{"compound": "AgZnPS4", "space_group": "Pna21", "system": "point defect Co_Zn", "method": "r²SCAN with HSE06 band edges", "remark": "further charges may be stable", "number of unpaired electrons (q = +1)": 4, "number of unpaired electrons (q = 0)": 3, "number of unpaired electrons (q = -1)": 2}
{"compound": "ordered In0.5Al0.5As", "space_group": "R3m", "system": "point defect Ce_In", "method": "r²SCAN+rVV10 with HSE06 band edges", "number of unpaired electrons (q = 0)": 1}
{"compound": "zincblende Ge0.5Si0.5", "system": "point defect Sr_Ge", "method": "r²SCAN with HSE06 band edges", "remark": "further charges may be stable", "number of unpaired electrons (q = 0)": 0.00, "number of unpaired electrons (q = -1)": 1, "number of unpaired electrons (q = -2)": 0.00}
{"compound": "beta-lead(II) tellurite", "system": "vanadium on the Te site", "method": "r²SCAN with HSE06 band edges", "remark": "further charges may be stable", "number of unpaired electrons (q = +1)": 0.00, "number of unpaired electrons (q = 0)": 1}
{"compound": "La2Ti2SiO9", "space_group": "C2/m", "system": "Mg on La's site, site 4i at 0.11 0 0.69", "method": "r²SCAN with HSE06 band edges", "remark": "further charges may be stable", "number of unpaired electrons (q = 0)": 1, "number of unpaired electrons (q = -1)": 0.00}
{"compound": "cubic antiperovskite Ca3GeO", "system": "point defect O_Ge", "method": "r²SCAN with HSE06 band edges", "remark": "further charges may be stable", "number of unpaired electrons (q = +1)": 1, "number of unpaired electrons (q = 0)": 0.00}
{"compound": "lead bromoiodide", "space_group": "Pnma", "system": "point defect Pb_i", "method": "r²SCAN+rVV10 with HSE06 band edges", "remark": "further charges may be stable", "number of unpaired electrons (q = +4)": 0.00, "number of unpaired electrons (q = +3)": 1, "number of unpaired electrons (q = +2)": 0.00, "number of unpaired electrons (q = 0)": 0.00}
{"compound": "Na2CuH3", "space_group": "Cmce", "system": "point defect V_H, site 8f at 0 0.16 0.95", "method": "r²SCAN with HSE06 band edges", "remark": "further charges may be stable", "number of unpaired electrons (q = +1)": 0.00, "number of unpaired electrons (q = 0)": 1, "number of unpaired electrons (q = -1)": 0.00}
{"compound": "Mg6Se5S", "space_group": "C2/m", "system": "interstitial H", "method": "r²SCAN with HSE06 band edges", "number of unpaired electrons (q = +1)": 0.00, "number of unpaired electrons (q = 0)": 1, "number of unpaired electrons (q = -1)": 0.00}
{"compound": "LaY3O6", "space_group": "C2", "system": "point defect Mg_La, site 2a at 0 0 0", "method": "r²SCAN with HSE06 band edges", "number of unpaired electrons (q = +1)": 0.00, "number of unpaired electrons (q = 0)": 1, "number of unpaired electrons (q = -1)": 0.00}
{"compound": "CuMg2GaS4", "space_group": "I-42m", "system": "Ga vacancy", "method": "r²SCAN with HSE06 band edges", "number of unpaired electrons (q = +2)": 1, "number of unpaired electrons (q = +1)": 0.00, "number of unpaired electrons (q = 0)": 3, "number of unpaired electrons (q = -1)": 2, "number of unpaired electrons (q = -2)": 1, "number of unpaired electrons (q = -3)": 0.00}
{"compound": "β-zinc(II) oxalate", "system": "point defect V_C", "method": "r²SCAN with HSE06 band edges", "number of unpaired electrons (q = +1)": 1, "number of unpaired electrons (q = 0)": 0.00, "number of unpaired electrons (q = -1)": 1, "number of unpaired electrons (q = -2)": 0.00}
{"compound": "dithorium oxide phosphate", "space_group": "Cmce", "system": "point defect V_O, site 4a at 0 0 0", "method": "r²SCAN with HSE06 band edges", "number of unpaired electrons (q = +2)": 0.00, "number of unpaired electrons (q = +1)": 1, "number of unpaired electrons (q = 0)": 0.00, "number of unpaired electrons (q = -1)": 1}
{"compound": "BiZn2VO6", "space_group": "P-1", "system": "point defect Vac_Bi", "method": "r²SCAN with HSE06 band edges", "number of unpaired electrons (q = +1)": 2, "number of unpaired electrons (q = 0)": 1, "number of unpaired electrons (q = -2)": 1, "number of unpaired electrons (q = -3)": 0.00}
{"compound": "divanadium pentoxide", "space_group": "C2/m", "system": "point defect Vac_O, site 4i at 0.15 0 0.48", "method": "r²SCAN+rVV10 with HSE06 band edges", "remark": "further charges may be stable", "number of unpaired electrons (q = +2)": 0.00, "number of unpaired electrons (q = +1)": 1}
{"compound": "KNaS", "space_group": "Pnma", "system": "point defect V_K", "method": "r²SCAN with HSE06 band edges", "remark": "further charges may be stable", "number of unpaired electrons (q = 0)": 1, "number of unpaired electrons (q = -1)": 0.00}
{"compound": "InAl4Sb5", "space_group": "Imm2", "system": "Sb on Al's site, site 4d at 0 0.2 0.0", "method": "r²SCAN+rVV10 with HSE06 band edges", "remark": "further charges may be stable", "number of unpaired electrons (q = +2)": 0.00, "number of unpaired electrons (q = +1)": 1, "number of unpaired electrons (q = 0)": 0.00}
{"compound": "CaMg(AsO4)F", "space_group": "C2/c", "system": "Mo on As's site", "method": "r²SCAN with HSE06 band edges", "number of unpaired electrons (q = +1)": 0.00, "number of unpaired electrons (q = 0)": 1}
{"compound": "K2CdO2", "space_group": "Pbcn", "system": "point defect V_Cd", "method": "r²SCAN with HSE06 band edges", "number of unpaired electrons (q = +1)": 1, "number of unpaired electrons (q = 0)": 0.00, "number of unpaired electrons (q = -1)": 1, "number of unpaired electrons (q = -2)": 0.00}
{"compound": "BaMg3TiN4", "space_group": "Cm", "system": "point defect C_N, site 2a at 0.62 0 0.37", "method": "r²SCAN with HSE06 band edges", "number of unpaired electrons (q = +1)": 2, "number of unpaired electrons (q = 0)": 1, "number of unpaired electrons (q = -1)": 0.00}
{"compound": "delafossite copper(I) gallium oxide", "system": "point defect C_O", "method": "r²SCAN with HSE06 band edges", "number of unpaired electrons (q = 0)": 2, "number of unpaired electrons (q = -1)": 1, "number of unpaired electrons (q = -2)": 0.00}
{"compound": "2H-MoS2", "space_group": "P63/mmc", "system": "interstitial B", "method": "r²SCAN+rVV10 with HSE06 band edges", "remark": "further charges may be stable", "number of unpaired electrons (q = +3)": 0.00, "number of unpaired electrons (q = +2)": 1, "number of unpaired electrons (q = +1)": 0.00, "number of unpaired electrons (q = 0)": 1, "number of unpaired electrons (q = -1)": 0.00}
{"compound": "Y4C7", "space_group": "P21/c", "system": "point defect V_C, site 4e at 0.21 0.12 0.95", "method": "r²SCAN with HSE06 band edges", "remark": "further charges may be stable", "number of unpaired electrons (q = +3)": 1, "number of unpaired electrons (q = +2)": 0.00}
{"compound": "β-anhydrous magnesium sulfate", "system": "vanadium on the Mg site", "method": "r²SCAN with HSE06 band edges", "number of unpaired electrons (q = +3)": 0.00, "number of unpaired electrons (q = +2)": 1, "number of unpaired electrons (q = +1)": 2, "number of unpaired electrons (q = 0)": 3, "number of unpaired electrons (q = -1)": 4}